Simulation summary

[r2SCAN+rVV10 shifted to the HSE06 gap] triclinic C9H9NNaO7PS (P-1, No. 2): photon energy hν at the 1 per micron onset of direct absorption = 2.78 eV, calculated energy difference ΔE (absorption onset minus band gap) = 0.01 eV, photon energy hν at the 10 per micron onset of direct absorption = 3.32 eV, α at 589 nm (direct transitions only) = 0.00 per μm, η_max of an ideal 0.5 μm thick solar cell (direct transitions only) = 7.4 %
[r2SCAN shifted to the HSE06 gap] trigonal Cs3MgZn2F9 (P-3m1, No. 164): photon energy hν at the 1 per micron onset of direct absorption = 7.50 eV, calculated energy difference ΔE (absorption onset minus band gap) = 0.29 eV, photon energy hν at the 10 per micron onset of direct absorption = 8.10 eV, α at 589 nm (direct transitions only) = 0.00 per μm, η_max of an ideal 0.5 μm thick solar cell (direct transitions only) = 0.0 %
[r2SCAN+rVV10 shifted to the HSE06 gap] monoclinic C6H6Br2O3 (C2/c, No. 15): photon energy hν at the 1 per micron onset of direct absorption = 4.59 eV, calculated energy difference ΔE (absorption onset minus band gap) = 0.51 eV, photon energy hν at the 10 per micron onset of direct absorption = 4.64 eV, α at 589 nm (direct transitions only) = 0.00 per μm, η_max of an ideal 0.5 μm thick solar cell (direct transitions only) = 0.0 %
[r2SCAN shifted to the HSE06 gap] perovskite-type CdGeO3: photon energy hν at the 1 per micron onset of direct absorption = 3.93 eV, calculated energy difference ΔE (absorption onset minus band gap) = 0.99 eV, photon energy hν at the 10 per micron onset of direct absorption = 4.52 eV, α at 589 nm (direct transitions only) = 0.00 per μm, η_max of an ideal 0.5 μm thick solar cell (direct transitions only) = 0.3 %
[r2SCAN shifted to the HSE06 gap] triclinic Y4(Te4O10)(SO4)4 (P-1, No. 2): photon energy hν at the 1 per micron onset of direct absorption = 5.25 eV, calculated energy difference ΔE (absorption onset minus band gap) = 0.11 eV, photon energy hν at the 10 per micron onset of direct absorption = 5.40 eV, α at 589 nm (direct transitions only) = 0.00 per μm, η_max of an ideal 0.5 μm thick solar cell (direct transitions only) = 0.0 %
[r2SCAN+rVV10 shifted to the HSE06 gap] hexagonal K6InTe4Cl (P6_3mc, No. 186): photon energy hν at the 1 per micron onset of direct absorption = 2.98 eV, calculated energy difference ΔE (absorption onset minus band gap) = 0.08 eV, photon energy hν at the 10 per micron onset of direct absorption = 3.44 eV, α at 589 nm (direct transitions only) = 0.00 per μm, η_max of an ideal 0.5 μm thick solar cell (direct transitions only) = 4.8 %
[r2SCAN shifted to the HSE06 gap] trigonal Rb2Pa(PO4)2 (P-3, No. 147): photon energy hν at the 1 per micron onset of direct absorption = 5.00 eV, calculated energy difference ΔE (absorption onset minus band gap) = 1.84 eV, photon energy hν at the 10 per micron onset of direct absorption = 5.14 eV, α at 589 nm (direct transitions only) = 0.00 per μm, η_max of an ideal 0.5 μm thick solar cell (direct transitions only) = 0.2 %
[r2SCAN shifted to the HSE06 gap with spin–orbit coupling] K3AcU2O9 (P-3m1): photon energy hν at the 1 per micron onset of direct absorption = 3.89 eV, calculated energy difference ΔE (absorption onset minus band gap) = 0.78 eV, photon energy hν at the 10 per micron onset of direct absorption = 4.65 eV, α at 589 nm (direct transitions only) = 0.00 per μm, η_max of an ideal 0.5 μm thick solar cell (direct transitions only) = 0.7 %
[r2SCAN+rVV10 shifted to the HSE06 gap] triclinic C20H13ClO2S (P-1, No. 2): photon energy hν at the 1 per micron onset of direct absorption = 3.42 eV, calculated energy difference ΔE (absorption onset minus band gap) = 0.06 eV, photon energy hν at the 10 per micron onset of direct absorption = 3.44 eV, α at 589 nm (direct transitions only) = 0.00 per μm, η_max of an ideal 0.5 μm thick solar cell (direct transitions only) = 1.6 %
[r2SCAN+rVV10 shifted to the HSE06 gap] monoclinic C10H12CoN2O8S2 (C2/c, No. 15): photon energy hν at the 1 per micron onset of direct absorption = 4.14 eV, calculated energy difference ΔE (absorption onset minus band gap) = 0.01 eV, photon energy hν at the 10 per micron onset of direct absorption = 6.90 eV, α at 589 nm (direct transitions only) = 0.00 per μm, η_max of an ideal 0.5 μm thick solar cell (direct transitions only) = 0.0 %
[r2SCAN shifted to the HSE06 gap] orthorhombic KTaB2O6 (Pmn2_1, No. 31): photon energy hν at the 1 per micron onset of direct absorption = 5.91 eV, calculated energy difference ΔE (absorption onset minus band gap) = 0.62 eV, photon energy hν at the 10 per micron onset of direct absorption = 6.21 eV, α at 589 nm (direct transitions only) = 0.00 per μm, η_max of an ideal 0.5 μm thick solar cell (direct transitions only) = 0.0 %
[r2SCAN shifted to the HSE06 gap] orthorhombic KCdPO4 (Cmcm, No. 63): photon energy hν at the 1 per micron onset of direct absorption = 5.77 eV, calculated energy difference ΔE (absorption onset minus band gap) = 1.40 eV, photon energy hν at the 10 per micron onset of direct absorption = 6.40 eV, α at 589 nm (direct transitions only) = 0.00 per μm, η_max of an ideal 0.5 μm thick solar cell (direct transitions only) = 0.0 %
[r2SCAN shifted to the HSE06 gap] MgZnSi2O6 (Pbca): photon energy hν at the 1 per micron onset of direct absorption = 6.52 eV, calculated energy difference ΔE (absorption onset minus band gap) = 0.59 eV, photon energy hν at the 10 per micron onset of direct absorption = 7.49 eV, α at 589 nm (direct transitions only) = 0.00 per μm, η_max of an ideal 0.5 μm thick solar cell (direct transitions only) = 0.0 %
[r2SCAN+rVV10 shifted to the HSE06 gap] triclinic C16H13BrN2O2 (P-1, No. 2): photon energy hν at the 1 per micron onset of direct absorption = 4.88 eV, calculated energy difference ΔE (absorption onset minus band gap) = 0.04 eV, photon energy hν at the 10 per micron onset of direct absorption = 5.11 eV, α at 589 nm (direct transitions only) = 0.00 per μm, η_max of an ideal 0.5 μm thick solar cell (direct transitions only) = 0.0 %
[r2SCAN shifted to the HSE06 gap] monoclinic KPuO2(NO3)3 (C2/c, No. 15): photon energy hν at the 1 per micron onset of direct absorption = 4.30 eV, calculated energy difference ΔE (absorption onset minus band gap) = 0.80 eV, photon energy hν at the 10 per micron onset of direct absorption = 4.82 eV, α at 589 nm (direct transitions only) = 0.00 per μm, η_max of an ideal 0.5 μm thick solar cell (direct transitions only) = 0.2 %
[r2SCAN shifted to the HSE06 gap] CsSbO2 (C2/c): photon energy hν at the 1 per micron onset of direct absorption = 3.47 eV, calculated energy difference ΔE (absorption onset minus band gap) = 0.05 eV, photon energy hν at the 10 per micron onset of direct absorption = 4.49 eV, α at 589 nm (direct transitions only) = 0.00 per μm, η_max of an ideal 0.5 μm thick solar cell (direct transitions only) = 1.2 %
[r2SCAN+rVV10 shifted to the HSE06 gap] triclinic LiHCO3 (P-1, No. 2): photon energy hν at the 1 per micron onset of direct absorption = 7.69 eV, calculated energy difference ΔE (absorption onset minus band gap) = 0.29 eV, photon energy hν at the 10 per micron onset of direct absorption = 8.80 eV, α at 589 nm (direct transitions only) = 0.00 per μm, η_max of an ideal 0.5 μm thick solar cell (direct transitions only) = 0.0 %
[r2SCAN shifted to the HSE06 gap] tetragonal Sr2SiO3Cl2 (I4/m, No. 87): photon energy hν at the 1 per micron onset of direct absorption = 6.89 eV, calculated energy difference ΔE (absorption onset minus band gap) = 0.20 eV, photon energy hν at the 10 per micron onset of direct absorption = 7.83 eV, α at 589 nm (direct transitions only) = 0.00 per μm, η_max of an ideal 0.5 μm thick solar cell (direct transitions only) = 0.0 %
[r2SCAN+rVV10 shifted to the HSE06 gap] triclinic C22H20N2O8 (P-1, No. 2): photon energy hν at the 1 per micron onset of direct absorption = 4.45 eV, calculated energy difference ΔE (absorption onset minus band gap) = 0.33 eV, photon energy hν at the 10 per micron onset of direct absorption = 4.54 eV, α at 589 nm (direct transitions only) = 0.00 per μm, η_max of an ideal 0.5 μm thick solar cell (direct transitions only) = 0.0 %
[r2SCAN+U shifted to the HSE06 gap] rhombohedral ZnNiF6 (R-3, No. 148): photon energy hν at the 1 per micron onset of direct absorption = 3.72 eV, calculated energy difference ΔE (absorption onset minus band gap) = 0.03 eV, photon energy hν at the 10 per micron onset of direct absorption = 3.83 eV, α at 589 nm (direct transitions only) = 0.00 per μm, η_max of an ideal 0.5 μm thick solar cell (direct transitions only) = 0.5 %
[r2SCAN+rVV10 shifted to the HSE06 gap] orthorhombic Fr(NH3)2NH2 (C222_1, No. 20): photon energy hν at the 1 per micron onset of direct absorption = 3.49 eV, calculated energy difference ΔE (absorption onset minus band gap) = 0.11 eV, photon energy hν at the 10 per micron onset of direct absorption = 5.59 eV, α at 589 nm (direct transitions only) = 0.00 per μm, η_max of an ideal 0.5 μm thick solar cell (direct transitions only) = 1.2 %
[r2SCAN+U shifted to the HSE06 gap] monoclinic CaV(PO4)2 (C2/m, No. 12): photon energy hν at the 1 per micron onset of direct absorption = 3.66 eV, calculated energy difference ΔE (absorption onset minus band gap) = 0.52 eV, photon energy hν at the 10 per micron onset of direct absorption = 4.07 eV, α at 589 nm (direct transitions only) = 0.00 per μm, η_max of an ideal 0.5 μm thick solar cell (direct transitions only) = 1.3 %
[r2SCAN shifted to the HSE06 gap] CsGa3(SeO3)2F6 (P63mc): photon energy hν at the 1 per micron onset of direct absorption = 7.04 eV, calculated energy difference ΔE (absorption onset minus band gap) = 0.07 eV, photon energy hν at the 10 per micron onset of direct absorption = 7.09 eV, α at 589 nm (direct transitions only) = 0.00 per μm, η_max of an ideal 0.5 μm thick solar cell (direct transitions only) = 0.0 %
[r2SCAN shifted to the HSE06 gap] rhombohedral Sc3GaO6 (R-3, No. 148): photon energy hν at the 1 per micron onset of direct absorption = 6.40 eV, calculated energy difference ΔE (absorption onset minus band gap) = 0.13 eV, photon energy hν at the 10 per micron onset of direct absorption = 6.64 eV, α at 589 nm (direct transitions only) = 0.00 per μm, η_max of an ideal 0.5 μm thick solar cell (direct transitions only) = 0.0 %
[r2SCAN shifted to the HSE06 gap] orthorhombic SrGe6N8 (Imm2, No. 44): photon energy hν at the 1 per micron onset of direct absorption = 4.56 eV, calculated energy difference ΔE (absorption onset minus band gap) = 0.38 eV, photon energy hν at the 10 per micron onset of direct absorption = 4.73 eV, α at 589 nm (direct transitions only) = 0.00 per μm, η_max of an ideal 0.5 μm thick solar cell (direct transitions only) = 0.0 %
[r2SCAN+rVV10 shifted to the HSE06 gap] monoclinic C10H19Cl2N5O2 (P2_1, No. 4): photon energy hν at the 1 per micron onset of direct absorption = 5.82 eV, calculated energy difference ΔE (absorption onset minus band gap) = 0.00 eV, photon energy hν at the 10 per micron onset of direct absorption = 5.86 eV, α at 589 nm (direct transitions only) = 0.00 per μm, η_max of an ideal 0.5 μm thick solar cell (direct transitions only) = 0.0 %
[r2SCAN+rVV10 shifted to the HSE06 gap] trigonal CsPdScCl6 (P312, No. 149): photon energy hν at the 1 per micron onset of direct absorption = 3.51 eV, calculated energy difference ΔE (absorption onset minus band gap) = 0.87 eV, photon energy hν at the 10 per micron onset of direct absorption = 3.64 eV, α at 589 nm (direct transitions only) = 0.00 per μm, η_max of an ideal 0.5 μm thick solar cell (direct transitions only) = 0.9 %
[r2SCAN+U shifted to the HSE06 gap] orthorhombic RbV(HPO3)2 (Cmc2_1, No. 36): photon energy hν at the 1 per micron onset of direct absorption = 3.29 eV, calculated energy difference ΔE (absorption onset minus band gap) = 0.35 eV, photon energy hν at the 10 per micron onset of direct absorption = 5.16 eV, α at 589 nm (direct transitions only) = 0.00 per μm, η_max of an ideal 0.5 μm thick solar cell (direct transitions only) = 2.5 %
[r2SCAN+U shifted to the HSE06 gap] tetragonal Cd2CoF6 (P4_2/mnm, No. 136): photon energy hν at the 1 per micron onset of direct absorption = 5.34 eV, calculated energy difference ΔE (absorption onset minus band gap) = 1.94 eV, photon energy hν at the 10 per micron onset of direct absorption = 6.43 eV, α at 589 nm (direct transitions only) = 0.00 per μm, η_max of an ideal 0.5 μm thick solar cell (direct transitions only) = 0.0 %
[r2SCAN shifted to the HSE06 gap] monoclinic AgGa(SO4)2 (C2/m, No. 12): photon energy hν at the 1 per micron onset of direct absorption = 5.96 eV, calculated energy difference ΔE (absorption onset minus band gap) = 0.98 eV, photon energy hν at the 10 per micron onset of direct absorption = 7.96 eV, α at 589 nm (direct transitions only) = 0.00 per μm, η_max of an ideal 0.5 μm thick solar cell (direct transitions only) = 0.0 %
[r2SCAN+rVV10 shifted to the HSE06 gap] C14H15ClO2 (P21): photon energy hν at the 1 per micron onset of direct absorption = 5.02 eV, calculated energy difference ΔE (absorption onset minus band gap) = 0.10 eV, photon energy hν at the 10 per micron onset of direct absorption = 5.30 eV, α at 589 nm (direct transitions only) = 0.00 per μm, η_max of an ideal 0.5 μm thick solar cell (direct transitions only) = 0.0 %
[r2SCAN+U+rVV10 shifted to the HSE06 gap] triclinic C3H11MnNO8P2 (P-1, No. 2): photon energy hν at the 1 per micron onset of direct absorption = 6.50 eV, calculated energy difference ΔE (absorption onset minus band gap) = 0.97 eV, photon energy hν at the 10 per micron onset of direct absorption = 8.01 eV, α at 589 nm (direct transitions only) = 0.00 per μm, η_max of an ideal 0.5 μm thick solar cell (direct transitions only) = 0.0 %